Computed values

Within r2SCAN+rVV10, Pb₂Cu(OH)₂Br₃ (I4₁/acd, tetragonal) is found to have a principal component of the electric field gradient at the lead site of -25.3 ×10²¹ V/m², a Pb quadrupolar asymmetry parameter ηQ of 0.11, a principal component of the electric field gradient at the copper site of -1.74 ×10²¹ V/m², a Cu quadrupolar asymmetry parameter ηQ of 0.49, an absolute value of the nuclear quadrupole coupling constant of copper of 9.24 MHz and a Cu NQR frequency ν_NQR (highest line) of 4.80 MHz.

MnPtGe (Pnma, orthorhombic) was studied in r2SCAN, where its principal component of the electric field gradient at the manganese site equals 2.67 ×10²¹ V/m², its Mn quadrupolar asymmetry parameter ηQ equals 0.16, its absolute value of the nuclear quadrupole coupling constant of manganese equals 21.3 MHz, its Mn NQR frequency ν_NQR (highest line) equals 6.37 MHz, its principal component of the electric field gradient at the germanium site equals 5.93 ×10²¹ V/m² and its Ge quadrupolar asymmetry parameter ηQ equals 0.90.

Cu₂HgPbSe₂Te₂ (C2, monoclinic) (-2% uniaxial strain along [001]) was studied in PBEsol, where its density of electronic states g(E) within roughly 0.2 eV on either side of the Fermi level equals 0.272 states/eV per atom, its strain energy equals 0.962 meV per atom and its σ (uniaxial, tension positive) equals -0.530 GPa.

La2Ni7Al12 (P-6) was studied in r2SCAN, where its enthalpy of formation equals -0.58 eV/atom.